DFT results

With r2SCAN meta-GGA, we obtain for Sc2CrMoN5 (scandium chromium molybdenum nitride) [C2/m, No. 12] a heat of formation of -1.21 eV per atom.

With r2SCAN+rVV10 with HSE06 band edges, we obtain for Pnma Ir3Si4(100) on Pm-3m TlBr(100) (remark: this method failed a lab check: a barrier's change between two metals on one substrate) a Schottky barrier Φp of 1.69 eV.

With a thermal average over PBEsol's bands (fitted to HSE06's), we obtain for ordered Mg0.5Cd0.25Zn0.25S [I-42m, No. 121] a HSE06 conductivity effective mass of electrons of 0.245 m₀.

With r2SCAN with HSE06 band edges, we obtain for Li-site La in ferroelectric lithium metatantalate (growth conditions giving the lowest defect formation energy) (remark: further charges may be stable) a charge-state +2 formation energy (EF at the VB maximum) of -6.84 eV and a charge-state +1 formation energy (EF at the VB maximum) of -2.01 eV.

With r2SCAN shifted to the HSE06 gap, we obtain for Ba2Ti11O24 (barium titanium oxide) [P1, No. 1] a refractive index in the long-wavelength limit of 2.20, an ion-clamped dielectric constant of 4.84, an index of refraction at 589 nm of 2.27, an optical anisotropy Δn in the long-wavelength limit of 0.130, an optical birefringence at 589 nm of 0.145 and a Vd of 22.

With Boltzmann equation in PET-MAD, on a structure that the potential relaxed and DFT didn't, we obtain for Al2O3 [C2/m] (temperature: 300, grain: 20) an average lattice thermal conductivity at 300 K for a grain size of 20 nm (BTE, machine-learning potential) of 12.74 W/m·K.

With MACE-MPA-0 (machine-learned potential), we obtain for In5N4P [I-4m2, No. 119] (remark: without LO-TO splitting) a highest-frequency Γ mode without LO–TO splitting of 502 cm⁻¹.

Calculations on Ca3BiP (calcium bismuth phosphide) [Pm-3m, No. 221] with r2SCAN+rVV10 yield a calculated direct band gap with SOC of 0.25 eV.

With r2SCAN meta-GGA, we obtain for Sr4AgAu intermetallic [P4/mmm, No. 123] a Fermi-level DOS projected onto Sr 4d orbitals (per eV per Sr atom) of 0.89, a Fermi-level DOS projected onto Ag 4d orbitals (per eV per Ag atom) of 0.019 and a Fermi-level DOS projected onto Au 5d orbitals (per eV per Au atom) of 0.025.

With r2SCAN meta-GGA, we obtain for Y3ZrN4 (yttrium zirconium nitride) [Cmmm, No. 65] an electron-phonon interaction constant λel-ph of 0.34, a proportion of the total e-ph coupling strength λ carried by the three lowest-lying branches of 9 %, a superconducting critical temperature Tc of 0.16 K, a Tc^aniso of 0.71 K, a superconducting transition temperature from the McMillan formula of 0.18 K and a Tc (Allen-Dynes) of 0.18 K.

With r2SCAN meta-GGA, we obtain for AlB2-type zirconium boride [P6/mmm, No. 191] a u_rms,∥c(Zr, 298 K) of 0.045 Å, a root-mean-square displacement of zirconium perpendicular to the c axis at 298 K of 0.043 Å, a u_rms,∥c(B, 298 K) of 0.062 Å and a root-mean-square displacement of boron perpendicular to the c axis at 298 K of 0.056 Å.

Calculations on C12H22Br2MgN10O6 [P-1, No. 2] with r2SCAN + spin-orbit coupling yield a spin-splitting energy ΔE (VB) of 0.00 meV, a valence-band spin-splitting coefficient α of 0.00 eV Å, a conduction-band spin splitting Δc of 0.00 meV and a SOC-induced spin-splitting parameter α (conduction band) of 0.00 eV Å.

Calculations on Pa-site Zr in RbPaS3 (rubidium protactinium sulfide) [Pm-3m, No. 221] (growth conditions giving the lowest defect formation energy) with r2SCAN+rVV10 with HSE06 band edges (remark: further charges may be stable) yield a charge-state +1 formation energy (EF at the VB maximum) of 0.84 eV and a charge-state -1 formation energy (EF at the VB maximum) of 1.21 eV.

With HSE06 + spin-orbit coupling, we obtain for hole carriers in AgGaSe2O8 [C2/m, No. 12] (remark: The holes are so heavy that they may hop rather than move in bands, which the calculation assumes) a Seebeck coefficient at 300 K and a carrier concentration of 1e+18 cm⁻³ of 764 μV K⁻¹, a Seebeck coefficient at 300 K and a carrier concentration of 1e+19 cm⁻³ of 566 μV K⁻¹, a Seebeck coefficient at 300 K and a carrier concentration of 1e+20 cm⁻³ of 367 μV K⁻¹ and a Seebeck coefficient at 300 K and a carrier concentration of 1e+21 cm⁻³ of 166 μV K⁻¹.

Calculations on C10H15ClN4O2S [P-1, No. 2] with r2SCAN+rVV10 yield a N 2p electron count per atom (filled states) of 3.3, a N 2p-band center vs. VBM (occupied states) of -6.09 eV, a S 3p electron count per atom (filled states) of 4.4, a S 3p-band center vs. VBM (occupied states) of -1.06 eV, a Cl 3p electron count per atom (filled states) of 5.7 and a Cl 3p-band center vs. VBM (occupied states) of -1.51 eV.

Calculations on a pair made of substitutional Bi and substitutional Zn in c-elemental silicon with r2SCAN meta-GGA yield a pairing energy (> 0 is attractive) for Bi_Si[+1] + Zn_Si[-1] ⇌ (Bi_Si-Zn_Si)[0] of 0.99 eV and a pairing energy (> 0 is attractive) for Bi_Si[+1] + Zn_Si[-2] ⇌ (Bi_Si-Zn_Si)[-1] of 1.28 eV.

Calculations on P4/mbm Nb3B2(110) on I-42m silver zinc tin sulfide (103) with r2SCAN+rVV10 (remark: this method failed a lab check: work of separation) yield an ideal work of separation (W_sep) of 3.40 J/m2.

Calculations on HfAlB4 [P6/mmm] with r2SCAN meta-GGA yield a volume-normalized absorption cross section of a small nanosphere in water (400–700 nm) of 15 μm²/μm³ and a volume-normalized absorption cross section of a small nanosphere in water (700–1350 nm) of 8.0 μm²/μm³.

With DFT (PBEsol), we obtain for a neutral Ag monovacancy in AgCu4In intermetallic [F-43m, No. 216] (24-atom supercell, elemental reference states) a formation energy of 1.02 eV.

With r2SCAN meta-GGA, we obtain for Mg3NiGa3Ge2 (magnesium nickel gallium germanide) [P-62m, No. 189] a wavelength at the reflectance minimum of 440 nm and a reflectance R(λ_dip) of 58 %.

Calculations on Ba6RhN2Br3 [C2/m] with r2SCAN+rVV10 yield a Ba 5p electron count per atom (filled states) of 6.0, a Ba 5p-band center vs. VBM (occupied states) of -12.65 eV, a Rh 4d electron count per atom (filled states) of 9.1, a Rh 4d-band center vs. VBM (occupied states) of -0.82 eV, a N 2p electron count per atom (filled states) of 4.7 and a N 2p-band center vs. VBM (occupied states) of -0.47 eV.

With r2SCAN+rVV10 with HSE06 band edges, we obtain for Mg-site Li in ordered Mg0.5Zn0.5Se [P-4m2, No. 115] a FWHM at 300 K of the luminescence from electron capture by a centre of charge 0 of 0.38 eV.

With r2SCAN meta-GGA, we obtain for Pb4TlSb3O13 [R3m, No. 160] an average Tl Bader charge of 1.70 e, an average Pb Bader charge of 1.39 e, an average Sb Bader charge of 3.09 e and an average O Bader charge of -1.27 e.

Calculations on Hf3CuZn12 intermetallic [P4/mmm, No. 123] with r2SCAN meta-GGA yield an average Hf Bader charge of 1.36 e, an average Cu Bader charge of -0.23 e and an average Zn Bader charge of -0.32 e.

With r2SCAN with HSE06 band edges, we obtain for V vacancy in V2Te2O9 [P21/c] (site 4e at 0.29 0.54 0.26) an unpaired electron number in the q = -5 state of 0.00.

With r2SCAN+rVV10, we obtain for CdRbSbS3 [P2_1/m, No. 11] a convex hull distance ΔE_hull of 63 meV/atom, a cohesive energy per atom of 3.14 eV per atom, a mass density of 3.88 g/cm³ and a formation enthalpy with spin-orbit coupling of -0.775 eV per atom.

With r2SCAN meta-GGA, we obtain for Pd8SiAs2 [C2/m, No. 12] a shear modulus of 28.7 GPa, a tensile modulus of 81.3 GPa, a Poisson's ratio (μ) of 0.42, a mass density of 10.3 g/cm³, a K of 162 GPa and a Ranganathan–Ostoja-Starzewski anisotropy index of 1.4.

With HSE06 + spin-orbit coupling, we obtain for n-type conduction in C12H12CdCl2N2O2 [P-1, No. 2] a Seebeck coefficient at 600 K and a carrier concentration of 1e+18 cm⁻³ of -677 μV K⁻¹, a Seebeck coefficient at 600 K and a carrier concentration of 1e+19 cm⁻³ of -479 μV K⁻¹, a Seebeck coefficient at 600 K and a carrier concentration of 1e+20 cm⁻³ of -282 μV K⁻¹ and a Seebeck coefficient at 600 K and a carrier concentration of 1e+21 cm⁻³ of -88 μV K⁻¹.

Calculations on O-site Cl in C17H15N3O4S [P-1, No. 2] (crystallographic site 2i, (x, y, z) = (0.48, 0.56, 0.74)) with r2SCAN+rVV10 with HSE06 band edges yield an unpaired electron number in the q = +1 state of 0.00, an unpaired electron number in the q = 0 state of 1 and an unpaired electron number in the q = -1 state of 0.00.

Calculations on Ga2PAs [R-3m] with PET-OMAD-S (machine-learned potential) yield a heat of formation of -0.21 eV per atom.

With r2SCAN meta-GGA, we obtain for β-sodium bisulphate a band gap pressure coefficient of 131 meV/GPa, a calculated change in band gap per unit volumetric strain of -4.06 eV, a calculated rate of change of the minimum vertical gap with the natural logarithm of volume of -4.06 eV and a K of 30.9 GPa.

With r2SCAN meta-GGA, we obtain for Sc2HfIr2 intermetallic [P-3m1, No. 164] an ωp of 4.39 eV, a square root of the mean-square Fermi velocity of 5.33 ×10⁵ m/s, an interconnect figure of merit ρλ of 14.1 ×10⁻¹⁶ Ω m², a minimum plasma frequency of 4.25 eV, a largest principal plasma frequency of 4.67 eV and a product of resistivity and electron mean free path along the most favourable axis of 12.4 ×10⁻¹⁶ Ω m².